Calculated properties

- Nb₂Te (P4/mmm, No. 123): derived from a sum over the Fermi surface (r2SCAN on LDA's structure, without spin-orbit coupling) average in-plane plasma frequency 4.60 eV